Calculated properties

At the r2SCAN level, Rh$_2$AlNa$_2$O$_6$ (#12) shows a m* of holes at 8° from the normal to (100) of 14 m₀, a hole effective mass along [010] of 16 m₀ and an effective mass of holes at 8° to the c-axis of 44 m₀.

According to r2SCAN+rVV10 shifted to the HSE06 gap, C$_{15}$H$_{15}$NSe$_2$ (#2) has a n(589 nm) at 33° from c of 1.72, a n(589 nm) at 60° from the b axis of 1.96 and a n(589 nm) at 36° from the a axis of 2.08.

According to r2SCAN, AuGa$_2$ in contact with Cd$_2$SeTe(001) has an interfacial energy per unit area (γ$_{int}$) of 0.60 J/m^2.

According to r2SCAN+rVV10, Ba3GaSb3 (Cmce) has an electric field gradient (EFG) V$_{zz}$ at gallium nuclei of -1.74 ×10²¹ V/m², an electric field gradient asymmetry η at the gallium nucleus of 0.90, a Ga NQCC (absolute value) of 7.21 MHz and a highest ν$_{NQR}$(Ga) of 4.06 MHz.

According to r2SCAN, Bi$_2$MgK$_2$Rb$_2$ (#166) has a calculated energy band gap of 0.55 eV.

According to HSE06, Zr3Rh2PdAlIn2 (Amm2) has an E$_f$ of -0.90 eV atom⁻¹.

At the HSE06 with spin–orbit coupling level, hole carriers in Y$_3$SbO$_7$ (#63) shows a thermoelectric power (TEP) at 900 K with doping of 1e+18 per cubic centimetre of 723 μV/K, a thermoelectric power (TEP) at 900 K with doping of 1e+19 per cubic centimetre of 525 μV/K, a thermoelectric power (TEP) at 900 K with doping of 1e+20 per cubic centimetre of 329 μV/K and a thermoelectric power (TEP) at 900 K with doping of 1e+21 per cubic centimetre of 150 μV/K.

At the r2SCAN level, Fe$_2$BaSe$_4$ (#87) shows an E$_f$ of -1.02 eV atom⁻¹.

According to r2SCAN+U, Ba2Mn2O5 (Cmcm) has a calculated minimum direct band gap of 1.77 eV.

At the r2SCAN level, CuIrHfSc (#216) shows a bulk modulus B of 158 GPa.

At the r2SCAN level, FeYBC (#129) shows a density of states at the Fermi level of 0.43 per eV per atom.

At the r2SCAN level, ZnNa$_2$SiTe$_4$ (#82) shows a frequency of the lowest Γ-point optical mode (negative values denote imaginary frequencies) of 34.68 1/cm.